- La₂CuO₄ (lanthanum cuprate) (space group Cmce): MACE-MPA-0 (machine-learned potential) cell volume V (28 atoms) 391.2 Å³
- In5GaN4Sb2 (space group Pmm2): DFT (r2SCAN) cell volume (12 atoms) 241.4 Å³, volume per atom 20.12 Å³
- RhCuAg4 (space group Pmmm): hybrid DFT (HSE06) unit cell volume (6 atoms) 97.02 Å³
- ScSe₂Y (space group P3̄m1): DFT (PBEsol) unit-cell volume 86.55 Å³, number of formula units Z 1
- Co₃GaNb₂ (space group P6₃/mmc): PET-OMat-S (machine-learned potential) unit cell volume (Z = 2) 160.0 Å³
- rock-salt zirconium carbide (space group Fm3̄m): DFT (PBEsol) unit cell volume (Z = 4) 101.9 Å³
- BiNa₂S₂ScSe₂ (space group P2/m): DFT (r2SCAN) cell volume V (Z = 1) 188.2 Å³
- ZrO₂ (zirconia) (space group C2/m): OFR2 unit cell volume (18 atoms) 265.7 Å³, volume per atom 14.76 Å³
- Na4RuIrO6 (space group C2): MACE-MPA-0+D3(BJ) (machine-learned potential) cell volume (Z = 2) 272.9 Å³
- CN₃Nb₃V (space group P3m1): DFT (r2SCAN) unit cell volume (8 atoms) 83.74 Å³, volume per atom 10.47 Å³
- ordered Si₀.₂₅Ge₀.₇₅ (space group P3m1): MACE-MPA-0 (machine-learned potential) volume of the conventional unit cell (8 atoms) 181.0 Å³, volume per atom 22.63 Å³
- Sr4Ca2Cd3Sb6 (space group Pm): r2SCAN+rVV10 conventional cell volume 1413 Å³, number of atoms in the cell 45